Computed values

formula	symmetry	functional	absorption of a small sphere in water (400 to 700 nm) [μm²/μm³]	absorption of a small sphere in water (700 to 1350 nm) [μm²/μm³]
ZrTi2Al4	No. 139	r2SCAN	16	5.4